Simulation summary

HSE06 gives indium gallium aluminum antimonide (InGa2Al2Sb5) (space group Cm) a cell volume V (20 atoms) of 604.7 Å³.
PET-OMAD-S (machine-learned potential) predicts that tungsten niobium carbide (WNb2C3) (space group P-3m1) has a cell volume V (Z = 1) of 64.58 Å³.
PBEsol gives intermetallic Ba2MgCa (space group Imm2) a unit cell volume of 322.5 Å³ and a number of atoms in the cell of 8.
r2SCAN predicts that magnesium zinc sulfide (MgZnS2) (space group P-4m2) has a volume of the unit cell of 84.11 Å³ and a number of atoms in the cell of 4.
PET-MAD-S 1.6 (machine-learned potential) predicts that cesium iridium selenide (CsIrSe2) (space group P6_3/mmc) has a cell volume V of 203.8 Å³ and a number of formula units Z of 2.
r2SCAN+U gives VO2F (vanadium dioxyfluoride) (space group C2/m) a volume of the conventional unit cell of 434.9 Å³ and a number of formula units Z of 8.
HSE06 predicts that magnesium manganese oxide (MgMn2O3) (space group Immm) (remark: not the ground state) has a unit-cell volume of 125.7 Å³, a number of atoms in the cell of 12 and a volume per atom of 10.47 Å³.
r2SCAN+D4 predicts that scandium hafnium carbide (ScHf2C2) (space group P-3m1) has a unit cell volume (Z = 1) of 75.60 Å³.
PET-MAD-S 1.6 (machine-learned potential) predicts that Ge3Si3C2 (space group Pm) has a cell volume V of 129.8 Å³ and a number of atoms in the cell of 8.
LDA gives cesium palladium platinum hydride (Cs4PdPtH4) (space group Cmmm) a unit-cell volume (20 atoms) of 469.7 Å³.
MACE-MPA-0 (machine-learned potential) predicts that lithium cerium oxide (Li8CeO6) (space group R-3) has a unit cell volume (hexagonal axes) of 448.5 Å³, a number of atoms in the cell of 45 and a volume per atom of 9.966 Å³.
PBEsol gives titanium chromium carbide (TiCrC2) (space group R-3m) a volume of the unit cell (hexagonal axes) of 107.2 Å³ and a number of formula units Z of 3.
r2SCAN gives InCuHfSe3 (space group Cmcm) a volume of the unit cell (Z = 4) of 559.5 Å³ and a volume per atom of 23.31 Å³.
PBEsol predicts that silver aluminum tin selenide (AgAlSnSe4) (space group I-4) has a volume of the unit cell of 367.1 Å³ and a number of atoms in the cell of 14.
r2SCAN gives ZrMoSiN (space group R3m) a unit cell volume (hexagonal axes, 12 atoms) of 171.3 Å³ and a volume per atom of 14.28 Å³.
r2SCAN+rVV10 gives Be2ClF7 (space group Cc) a unit cell volume (40 atoms) of 501.6 Å³.
r2SCAN predicts that Mg2Be3CN2 (space group P63/mmc) has a cell volume of 133.0 Å³ and a number of atoms in the cell of 16.
MEAM (force field) gives intermetallic MnCo3 (space group P6_3/mmc) a volume of the unit cell (8 atoms) of 89.27 Å³ and a volume per atom of 11.16 Å³.
PBEsol gives TlCl (thallium(I) chloride) (space group Fm-3m) a cell volume of 249.9 Å³ and a number of formula units Z of 4.
PBEsol gives intermetallic SrMgCu (space group P4/nmm) a volume of the conventional unit cell (Z = 2) of 152.5 Å³.
r2SCAN gives gallium aluminum oxide (GaAlO2) (space group R-3m) a cell volume (hexagonal axes) of 123.6 Å³, a number of formula units Z of 3 and a volume per atom of 10.30 Å³.
Stillinger-Weber (force field) predicts that cadmium mercury zinc telluride (CdHgZn2Te4) (space group Pm) has a cell volume of 247.6 Å³ and a number of formula units Z of 1.
HSE06+D3 predicts that KZn4(BO3)3 (space group P2/c) has a volume of the conventional unit cell of 423.0 Å³ and a number of formula units Z of 2.
LDA gives B4PAsSb2 (space group Pmm2) a unit-cell volume of 118.0 Å³, a number of formula units Z of 1 and a volume per atom of 14.75 Å³.